ZB gallium arsenide was studied in optB88-vdW, where its volume of the unit cell (8 atoms) equals 193.1 Å³ and its volume per atom equals 24.14 Å³.
Within DFT (r2SCAN), Sn15AuRbTe15 (P1) is found to have a volume of the unit cell of 1053 Å³ and a number of atoms in the cell of 32.